First-principles data

Within r2SCAN, tetragonal MgTaN2 (I4_1/amd) is found to have a vibrational contribution to the entropy at 50 K of 4.0 J/(mol K), a vibrational contribution to the entropy at 100 K of 16.0 J/(mol K), a vibrational contribution to the entropy at 200 K of 43.2 J/(mol K), a vibrational contribution to the entropy at 298 K of 68.8 J/(mol K), a vibrational contribution to the entropy at 600 K of 127.2 J/(mol K) and a vibrational contribution to the entropy at 1000 K of 175.6 J/(mol K).
Ba2MgSe3 (Pnma) was studied in r2SCAN+rVV10, where its vibrational contribution to the entropy at 50 K equals 36.6 J/(mol K), its vibrational contribution to the entropy at 100 K equals 99.0 J/(mol K), its vibrational contribution to the entropy at 200 K equals 186.0 J/(mol K), its vibrational contribution to the entropy at 298 K equals 241.8 J/(mol K), its vibrational contribution to the entropy at 600 K equals 344.4 J/(mol K) and its vibrational contribution to the entropy at 1000 K equals 420.0 J/(mol K).
Within r2SCAN, Pr3AsS5Cl2 (Cc) is found to have a vibrational contribution to the entropy at 50 K of 42 J/(mol K), a vibrational contribution to the entropy at 100 K of 126 J/(mol K), a vibrational contribution to the entropy at 200 K of 268 J/(mol K), a vibrational contribution to the entropy at 298 K of 366 J/(mol K), a vibrational contribution to the entropy at 600 K of 550 J/(mol K) and a vibrational contribution to the entropy at 1000 K of 689 J/(mol K).
Within r2SCAN+U, ZnNi4O5 (C2/m) is found to have a vibrational contribution to the entropy at 50 K of 6 J/(mol K), a vibrational contribution to the entropy at 100 K of 36 J/(mol K), a vibrational contribution to the entropy at 200 K of 120 J/(mol K), a vibrational contribution to the entropy at 298 K of 194 J/(mol K), a vibrational contribution to the entropy at 600 K of 350 J/(mol K) and a vibrational contribution to the entropy at 1000 K of 473 J/(mol K).
Within r2SCAN, hexagonal K3GdSi2O7 (P6_3/mcm) is found to have a vibrational contribution to the entropy at 50 K of 29 J/(mol K), a vibrational contribution to the entropy at 100 K of 98 J/(mol K), a vibrational contribution to the entropy at 200 K of 214 J/(mol K), a vibrational contribution to the entropy at 298 K of 304 J/(mol K), a vibrational contribution to the entropy at 600 K of 494 J/(mol K) and a vibrational contribution to the entropy at 1000 K of 650 J/(mol K).
monoclinic Cu2HgSiTe2Se2 (C2) was studied in r2SCAN+rVV10, where its vibrational contribution to the entropy at 50 K equals 58.4 J/(mol K), its vibrational contribution to the entropy at 100 K equals 136.0 J/(mol K), its vibrational contribution to the entropy at 200 K equals 246.4 J/(mol K), its vibrational contribution to the entropy at 298 K equals 320.0 J/(mol K), its vibrational contribution to the entropy at 600 K equals 455.2 J/(mol K) and its vibrational contribution to the entropy at 1000 K equals 556.0 J/(mol K).
Within r2SCAN+rVV10, Sn2TeSe3 (Pm) is found to have a vibrational contribution to the entropy at 50 K of 39.0 J/(mol K), a vibrational contribution to the entropy at 100 K of 100.2 J/(mol K), a vibrational contribution to the entropy at 200 K of 189.0 J/(mol K), a vibrational contribution to the entropy at 298 K of 246.0 J/(mol K), a vibrational contribution to the entropy at 600 K of 348.6 J/(mol K) and a vibrational contribution to the entropy at 1000 K of 424.2 J/(mol K).
Within r2SCAN, trigonal barium closo-dodecaborate (BaB12H12) (P31c) is found to have a vibrational contribution to the entropy at 50 K of 22 J/(mol K), a vibrational contribution to the entropy at 100 K of 57 J/(mol K), a vibrational contribution to the entropy at 200 K of 118 J/(mol K), a vibrational contribution to the entropy at 298 K of 185 J/(mol K), a vibrational contribution to the entropy at 600 K of 408 J/(mol K) and a vibrational contribution to the entropy at 1000 K of 645 J/(mol K).
tetragonal Ag2MnAlTe4 (I-4) was studied in r2SCAN+rVV10, where its vibrational contribution to the entropy at 50 K equals 77.6 J/(mol K), its vibrational contribution to the entropy at 100 K equals 162.4 J/(mol K), its vibrational contribution to the entropy at 200 K equals 278.4 J/(mol K), its vibrational contribution to the entropy at 298 K equals 353.6 J/(mol K), its vibrational contribution to the entropy at 600 K equals 489.6 J/(mol K) and its vibrational contribution to the entropy at 1000 K equals 591.2 J/(mol K).
delafossite AgRhO2 (R-3m) was studied in r2SCAN, where its vibrational contribution to the entropy at 50 K equals 8.8 J/(mol K), its vibrational contribution to the entropy at 100 K equals 26.0 J/(mol K), its vibrational contribution to the entropy at 200 K equals 58.0 J/(mol K), its vibrational contribution to the entropy at 298 K equals 85.6 J/(mol K), its vibrational contribution to the entropy at 600 K equals 145.6 J/(mol K) and its vibrational contribution to the entropy at 1000 K equals 194.4 J/(mol K).
Within r2SCAN+rVV10, monoclinic CuMnP2S6 (C2) is found to have a vibrational contribution to the entropy at 50 K of 34 J/(mol K), a vibrational contribution to the entropy at 100 K of 94 J/(mol K), a vibrational contribution to the entropy at 200 K of 201 J/(mol K), a vibrational contribution to the entropy at 298 K of 282 J/(mol K), a vibrational contribution to the entropy at 600 K of 442 J/(mol K) and a vibrational contribution to the entropy at 1000 K of 566 J/(mol K).
Within r2SCAN, orthorhombic Ba2SrO3 (Fddd) is found to have a vibrational contribution to the entropy at 50 K of 22.2 J/(mol K), a vibrational contribution to the entropy at 100 K of 69.0 J/(mol K), a vibrational contribution to the entropy at 200 K of 146.4 J/(mol K), a vibrational contribution to the entropy at 298 K of 199.8 J/(mol K), a vibrational contribution to the entropy at 600 K of 300.6 J/(mol K) and a vibrational contribution to the entropy at 1000 K of 376.2 J/(mol K).